Al12 Os4 Pr3 (space group #194)
functional: r²SCAN
unit cell volume: 663.1 Å³
number of formula units Z: 2
volume per atom: 17.45 Å³

Li2 Se3 Sn1 (space group #36)
functional: r2SCAN+rVV10
volume of the conventional unit cell (Z = 12): 1850 Å³
volume per atom: 25.69 Å³

SO3 (space group P-421c)
functional: rev-vdW-DF2
cell volume (32 atoms): 430.3 Å³

Sc2MgO4 (space group R3m)
functional: GGA-PBEsol
unit-cell volume (hexagonal axes, 21 atoms): 252.9 Å³
volume per atom: 12.04 Å³